monoclinic Hf1 Mg1 N4 Sc2 in P2/m, monoclinic by DFT-PBEsol => volume of the unit cell (8 atoms) 88.57 Å³
monoclinic Hf4 Se1 Te3 in C2, monoclinic by DFT-PBEsol => volume of the unit cell 349.5 Å³, number of formula units Z 2
rhombohedral Br6 Ni1 V1 in R3̄, rhombohedral by r²SCAN+U+rVV10 => volume of the unit cell (hexagonal axes) 582.7 Å³, number of atoms in the cell 24
AlHf3N5 in Pm by DFT-r2SCAN => volume of the unit cell 905.0 Å³, number of atoms in the cell 72
orthorhombic Hg1 Se3 Sn3 Te1 in Amm2, orthorhombic by PET-MAD-S 1.6 (machine-learned potential) => volume of the unit cell (16 atoms) 447.3 Å³, volume per atom 27.96 Å³
trigonal Cs2 Fe1 I6 Na1 in P3̄m1, trigonal by PET-OMat-S (machine-learned potential) => volume of the unit cell 452.3 Å³, number of atoms in the cell 10
tetragonal Au1 Pd1 V2 in P4/mmm, tetragonal by DFT (LDA) => volume of the unit cell 55.66 Å³, number of atoms in the cell 4, volume per atom 13.91 Å³
Na4GaNp3S8 in R-3m by DFT-r2SCAN => volume of the unit cell (hexagonal axes, Z = 3) 1098 Å³
rhombohedral In3 O6 Sc1 in R3̄, rhombohedral by DFT-r2SCAN => volume of the unit cell (hexagonal axes) 775.4 Å³, number of formula units Z 6
rhombohedral Ag1 Sb1 Se2 in R3̄m, rhombohedral by DFT-r2SCAN => volume of the unit cell (hexagonal axes, 12 atoms) 286.2 Å³
MgZn4Se4Te in Imm2 by DFT-PBEsol => volume of the unit cell 483.4 Å³, number of formula units Z 2
triclinic Br1 Ga1 Se3 Zn2 in P1, triclinic by r²SCAN+rVV10 => volume of the unit cell (Z = 2) 341.3 Å³
orthorhombic Co1 P1 W1 in Pnma, orthorhombic by DFT-r2SCAN => volume of the unit cell 143.4 Å³, number of atoms in the cell 12
LaCu4Ga2 in I4/mmm by DFT-r2SCAN => volume of the unit cell (14 atoms) 218.3 Å³
ZrMoI2Cl5 in P2/c by r²SCAN+U => volume of the unit cell 668.9 Å³, number of atoms in the cell 18, volume per atom 37.16 Å³
orthorhombic Hg2 Pd6 Pt1 Tl1 in Cmmm, orthorhombic by DFT-r2SCAN => volume of the unit cell 332.4 Å³, number of formula units Z 2
trigonal C3 Si2 Sn1 in P3m1, trigonal by rVV10 => volume of the unit cell 78.96 Å³, number of atoms in the cell 6
CdMg2Se3 in Immm by vdW-DF2 => volume of the unit cell (Z = 2) 284.8 Å³
tetragonal Bi1 La1 Ni2 Si1 in I4mm, tetragonal by DFT-PBE => volume of the unit cell (10 atoms) 195.8 Å³
monoclinic Dy1 K2 Sb1 Te4 in P2/m, monoclinic by r²SCAN+rVV10 => volume of the unit cell (Z = 1) 279.9 Å³
CrNbO4 in Cmcm by DFT-PBEsol (remark: not the ground state) => volume of the unit cell (Z = 4) 297.0 Å³
trigonal ordered Ge₂.₅Si₃.₅As in P3m1, trigonal by r²SCAN+D4 => volume of the unit cell 303.5 Å³, number of atoms in the cell 14, volume per atom 21.68 Å³
orthorhombic Sb1 Sc2 Se1 in Pmmn, orthorhombic by r²SCAN+D3(BJ)-ATM => volume of the unit cell 184.4 Å³, number of atoms in the cell 8
tetragonal Na1 O1 Rb1 in P4/nmm, tetragonal by DFT-r2SCAN => volume of the unit cell (6 atoms) 106.8 Å³
tetragonal Ir3 Nd5 in I4/mcm, tetragonal by DFT-r2SCAN => volume of the unit cell 802.2 Å³, number of atoms in the cell 32
Rb2CuZnF6 in P4/mmm by DFT-r2SCAN => volume of the unit cell 136.9 Å³, number of atoms in the cell 10, volume per atom 13.69 Å³
CdAtCl in C2 by DFT-r2SCAN => volume of the unit cell 487.6 Å³, number of formula units Z 4, volume per atom 40.63 Å³
high-pressure orthorhombic FeP₄ by DFT-r2SCAN => volume of the unit cell (20 atoms) 281.5 Å³
Co2TiGa in Fm-3m by optB86b-vdW => volume of the unit cell 193.9 Å³, number of formula units Z 4
rhombohedral Ni1 Ru1 in R3̄m, rhombohedral by DFT-PBEsol => volume of the unit cell (hexagonal axes) 72.20 Å³, number of formula units Z 3
CoNiCu in P4mm by DFT-r2SCAN => volume of the unit cell 65.67 Å³, number of formula units Z 2, volume per atom 10.94 Å³
tetragonal Cs1 H1 S1 in P4/nmm, tetragonal by DFT-r2SCAN => volume of the unit cell 160.7 Å³, number of atoms in the cell 6